Calculated properties

At the r2SCAN+rVV10 level, Pnma CaZrO3(100) on P42/mnm RuO2(100) (remark: this method missed its lab check) shows a static dielectric constant κ of the film's parent bulk crystal perpendicular to the interface of 28.4 and an electronic contribution to the film material's bulk dielectric constant along the normal of 4.32.

According to r2SCAN+rVV10, a La<sub>2</sub>O<sub>3</sub> (0001) [P-3m1]/Ni (111) [Fm-3m] junction (remark: this method missed its lab check) has a static dielectric constant κ of the film's parent bulk crystal perpendicular to the interface of 24.9 and an electronic contribution to the film material's bulk dielectric constant along the normal of 4.42.

At the r2SCAN+rVV10 level, a GeO<sub>2</sub> (10-10) [P3<sub>1</sub>21]/Au (111) [Fm-3m] junction (remark: this method missed its lab check) shows a static dielectric constant κ of the film's parent bulk crystal perpendicular to the interface of 6.02 and an electronic contribution to the film material's bulk dielectric constant along the normal of 2.99.

At the r2SCAN+rVV10 level, a BaZrO<sub>3</sub> (100) [Pm-3m]/Ti (10-10) [P6<sub>3</sub>/mmc] junction (remark: this method missed its lab check) shows a static dielectric constant κ of the film's parent bulk crystal perpendicular to the interface of 50.1 and an electronic contribution to the film material's bulk dielectric constant along the normal of 4.51.

According to r2SCAN+rVV10, a LaOF (001) [P4/nmm]/Rh (100) [Fm-3m] junction (remark: this method missed its lab check) has a static dielectric constant κ of the film's parent bulk crystal perpendicular to the interface of 10.7 and an electronic contribution to the film material's bulk dielectric constant along the normal of 3.15.

At the r2SCAN+rVV10 level, a La<sub>2</sub>O<sub>3</sub> (01-11) [P-3m1] (distorted by relaxation)/FeCo (110) [Pm-3m] junction (remark: this method missed its lab check) shows a static dielectric constant κ of the film's parent bulk crystal perpendicular to the interface of 24.1 and an electronic contribution to the film material's bulk dielectric constant along the normal of 4.51.